## Y3Zn11 (Immm)
r²SCAN results
Eliashberg coupling constant λ: 0.45
relative contribution of the three lowest phonon branches to λ: 24 %
SC transition temperature (Tc): 0.49 K
Tc^aniso: 0.51 K
superconducting transition temperature from the McMillan formula: 0.58 K
Allen–Dynes Tc: 0.59 K

## beta-NbH
r²SCAN results
Eliashberg coupling constant λ: 0.30
relative contribution of the three lowest phonon branches to λ: 56 %
SC transition temperature (Tc): 0.00 K
Tc^aniso: 0.00 K
renormalized Sommerfeld coefficient γ0(1 + λep): 1.5 mJ/(K² mol of formula units)
N(EF) for both spins: 0.25 per eV per atom

## orthorhombic FeAl6 (Cmcm)
r²SCAN results
Eliashberg coupling constant λ: 0.45
relative contribution of the three lowest phonon branches to λ: 21 %
SC transition temperature (Tc): 0.84 K
Tc^aniso: 0.91 K
superconducting transition temperature from the McMillan formula: 1.0 K
Allen–Dynes Tc: 1.1 K

## Sn4P3 (R-3m)
r²SCAN results
Eliashberg coupling constant λ: 0.44
relative contribution of the three lowest phonon branches to λ: 13 %
SC transition temperature (Tc): 0.54 K
Tc^aniso: 0.63 K
superconducting transition temperature from the McMillan formula: 0.67 K
Allen–Dynes Tc: 0.68 K

## C16 Zr2Ni
r²SCAN results
Eliashberg coupling constant λ: 0.77
relative contribution of the three lowest phonon branches to λ: 41 %
SC transition temperature (Tc): 4.4 K
Tc^aniso: 4.6 K
superconducting transition temperature from the McMillan formula: 4.8 K
Allen–Dynes Tc: 5.0 K
experimental value: superconducting temperature = 1.52 K

## SrPt5 (P6/mmm)
PBEsol+SOC results
Eliashberg coupling constant λ: 0.30
relative contribution of the three lowest phonon branches to λ: 36 %
SC transition temperature (Tc): 0.00 K
Tc^aniso: 0.00 K
renormalized Sommerfeld coefficient γ0(1 + λep): 9.2 mJ/(K² mol of formula units)
N(EF) for both spins: 0.50 per eV per atom

## rhombohedral Ca3Ni7B2 (R-3m)
r²SCAN results
Eliashberg coupling constant λ: 0.12
relative contribution of the three lowest phonon branches to λ: 16 %
SC transition temperature (Tc): 0.00 K
Tc^aniso: 0.00 K
renormalized Sommerfeld coefficient γ0(1 + λep): 6.7 mJ/(K² mol of formula units)
N(EF) for both spins: 0.21 per eV per atom

## cubic BaAuGa (P2_13)
r²SCAN results
Eliashberg coupling constant λ: 0.19
relative contribution of the three lowest phonon branches to λ: 16 %
SC transition temperature (Tc): 0.00 K
Tc^aniso: 0.00 K
renormalized Sommerfeld coefficient γ0(1 + λep): 1.9 mJ/(K² mol of formula units)
N(EF) for both spins: 0.22 per eV per atom